First-principles data

At the PBE+D3(BJ) level, In2SeS [P3m1] shows a cell volume of 221.6 Å³ and a number of formula units Z of 2.
At the PBEsol level, barium strontium calcium oxide (Ba2Sr2CaO5) [Cm] shows a cell volume of 354.5 Å³ and a number of formula units Z of 2.
According to LAK, CsGeF3 [R3c] has a cell volume (hexagonal axes) of 630.6 Å³ and a number of atoms in the cell of 30.
According to HSE06, CsCN [R3m] has a cell volume (hexagonal axes, Z = 3) of 235.4 Å³ and a volume per atom of 26.16 Å³.